hexagonal SnZnS<sub>2</sub> (space group P-6m2, no. 187); rev-vdW-DF2; unit cell volume 223.3 Å³; number of formula units Z 2
cubic MgZr<sub>3</sub>N (space group Pm-3m, no. 221); revTPSS; unit cell volume 91.45 Å³; number of atoms in the cell 5; volume per atom 18.29 Å³
trigonal GaB<sub>2</sub>N<sub>2</sub>P (space group P3m1, no. 156); SCAN; unit cell volume 58.32 Å³; number of formula units Z 1
trigonal Pt<sub>2</sub>Ga<sub>2</sub>Te<sub>5</sub> (space group P3m1, no. 156); r²SCAN+rVV10; unit cell volume (18 atoms) 484.2 Å³
orthorhombic ordered NaBeAs<sub>0.75</sub>P<sub>0.25</sub> (space group Imm2, no. 44); hybrid DFT (HSE06); unit cell volume (24 atoms) 439.9 Å³; volume per atom 18.33 Å³
trigonal CoNi<sub>3</sub>Sn<sub>2</sub> (space group P-3m1, no. 164); DFT (PBEsol); unit cell volume 80.02 Å³; number of formula units Z 1; volume per atom 13.34 Å³
zinc-blende Sn<sub>0.5</sub>Ge<sub>0.5</sub>; PET-OMAD-S (machine-learned potential); unit cell volume 228.1 Å³; number of atoms in the cell 8
Y2NI2F (space group Pccm); r²SCAN+D4; unit cell volume (12 atoms) 297.5 Å³
hexagonal HfNbN<sub>2</sub> (space group P6<sub>3</sub>/mmc, no. 194); DFT (PBEsol); unit cell volume (Z = 2) 87.36 Å³; volume per atom 10.92 Å³
trigonal Pt<sub>7</sub>Ni<sub>2</sub> (space group P-31m, no. 162); DFT (r2SCAN); unit cell volume (Z = 1) 131.0 Å³; volume per atom 14.55 Å³
Zn4S3Te (space group Cm); MACE-MPA-0 (machine-learned potential); unit cell volume 359.0 Å³; number of formula units Z 2; volume per atom 22.44 Å³
Ga6Al2PNAs6 (space group Amm2); DFT (r2SCAN); unit cell volume (32 atoms) 658.9 Å³
orthorhombic LiTiNO (space group Pmmn, no. 59); BLYP; unit cell volume 77.33 Å³; number of formula units Z 2; volume per atom 9.666 Å³
monoclinic K<sub>3</sub>TlAl<sub>4</sub>Te<sub>8</sub> (space group Cc, no. 9); DFT (r2SCAN); unit cell volume (Z = 4) 2291 Å³
triclinic Pd<sub>4</sub>Cu<sub>5</sub>Ge (space group P-1, no. 2); DFT (r2SCAN); unit cell volume (10 atoms) 131.7 Å³
rutile-type ruthenium dioxide; PET-MAD-S 1.6 (machine-learned potential); unit cell volume (6 atoms) 62.38 Å³
SrCa3Ag8 (space group C2); DFT (PBEsol); unit cell volume 548.6 Å³; number of formula units Z 2; volume per atom 22.86 Å³
orthorhombic MgTiO<sub>3</sub> (magnesium titanate) (space group Cmc2<sub>1</sub>, no. 36); DFT (r2SCAN); unit cell volume 206.1 Å³; number of formula units Z 4
cubic TlAlO<sub>2</sub> (space group Fd-3m, no. 227); DFT (PBE); unit cell volume 530.6 Å³; number of atoms in the cell 32; volume per atom 16.58 Å³
tetragonal NaLaSn<sub>2</sub>S<sub>4</sub> (space group I-4m2, no. 119); r²SCAN+rVV10; unit cell volume (Z = 2) 391.5 Å³
monoclinic Zn<sub>2</sub>Sc<sub>2</sub>S<sub>5</sub> (space group Cm, no. 8); r²SCAN+rVV10; unit cell volume 2192 Å³; number of formula units Z 12
monoclinic K<sub>2</sub>Ru(NO)(NO<sub>2</sub>)<sub>2</sub>Cl<sub>3</sub> (space group P2<sub>1</sub>/m, no. 11); r²SCANh; unit cell volume (28 atoms) 530.9 Å³
monoclinic AgPb(SeO<sub>3</sub>)<sub>2</sub> (space group C2/c, no. 15); DFT (r2SCAN); unit cell volume 654.8 Å³; number of formula units Z 4
CaIrCuSi2 (space group I-4m2); MACE-MPA-0 (machine-learned potential); unit cell volume 166.8 Å³; number of formula units Z 2
trigonal ZnAs<sub>2</sub> (zinc diarsenide) (space group P-3m1, no. 164); MACE-MPA-0 (machine-learned potential); unit cell volume 59.15 Å³; number of formula units Z 1; volume per atom 19.72 Å³
Ca2ScCAs (space group P4/mmm); DFT (r2SCAN); unit cell volume (5 atoms) 105.5 Å³; volume per atom 21.09 Å³
tetragonal W<sub>4</sub>Ru (space group I4/mmm, no. 139); MACE-MPA-0 (machine-learned potential); unit cell volume (10 atoms) 154.9 Å³
orthorhombic PbTa<sub>2</sub>O<sub>6</sub> (lead metatantalate) (space group Pmma, no. 51); DFT (r2SCAN); unit cell volume (Z = 2) 258.6 Å³; volume per atom 14.36 Å³
triclinic In<sub>17</sub>RuSe<sub>27</sub> (space group P1, no. 1); r²SCAN+rVV10; unit cell volume 1173 Å³; number of atoms in the cell 45
YScAlN3 (space group P3m1); MACE-MPA-0 (machine-learned potential); unit cell volume 138.0 Å³; number of atoms in the cell 12; volume per atom 11.50 Å³
tetragonal MgAl<sub>2</sub>SiN<sub>4</sub> (space group I-42m, no. 121); DFT (r2SCAN); unit cell volume 167.8 Å³; number of atoms in the cell 16
trigonal ZnSn<sub>2</sub>Sb<sub>2</sub> (space group P-3m1, no. 164); DFT (r2SCAN); unit cell volume (5 atoms) 134.8 Å³